Compound & Space group & Theory & Mean imaginary part of the interband dielectric function from 800 to 2500 nm \\
\hline
AgCaGe₂Mg & I4̄m2 & DFT (r2SCAN) & 8.1 \\
Ca₅MgZn₄ & P4/mmm & DFT (r2SCAN) & 12 \\
Ti5TaRh4 & P4/mmm & DFT (r2SCAN) & 43 \\
MgRu₅Si₂Y₂ & P4/mbm & DFT (r2SCAN) & 32 \\
GeLa₂Ni₂ & C2/c & DFT (r2SCAN) & 40 \\
Nd₂Zn₁₇ & R3̄m & DFT (r2SCAN) & 46 \\
GaHfZn₂Zr & Amm2 & DFT (r2SCAN) & 35 \\
TbRu2Ge2 & I4/mmm & DFT (r2SCAN) & 21 \\
BaMgScSn₂ & I4̄m2 & DFT (r2SCAN) & 15 \\
B₂InTi₂ & Cmmm & DFT (r2SCAN) & 26 \\
Nb6C3N & R3 & DFT (r2SCAN) & 35 \\
Ru₃Ta₂Zn & P4/mmm & DFT (r2SCAN) & 23 \\